PBEsol gives Ba3SrAg4P2As2 in Cm (remark: doubtful: the gap is so narrow that the bands may be crossed or inverted) a theoretical E_gap of 0.10 eV.
HSE06 gives K2ReOBr5 in I4mm a theoretical E_gap of 2.20 eV.
r2SCAN gives CaTiPt2Ga2 in P-3m1 a theoretical E_gap of 0.00 eV.
As measured, unstrained Cr5Ru3 (phase not stated) has a band gap of 0 eV (a metal, no gap). mTASK predicts that Cr5Ru3 in Cmmm (at the lattice parameters of Cr5Fe3) has a theoretical E_gap of 0.00 eV.
HSE06 predicts that SmSeCl in Pmmn (remark: 4f levels left out) has a theoretical E_gap of 3.20 eV.
HSE06 gives nickel diselenide (NiSe2) in C2/m a theoretical E_gap of 0.00 eV.
PBEsol gives BaSeP2O8 in C2/m ((001)-plane biaxial strain: -1.5%) a theoretical E_gap of 3.00 eV.
HSE12s gives a sheet of Sn2TeS6 in P-31m (2 layers) a theoretical E_gap of 1.60 eV.